DFT-r2SCAN predicts that the (121) surface of SrAu2O4 (I41/a) (ending in half a plane of Au over O, from the bulk band edges) has a surface EA of 4.0 eV.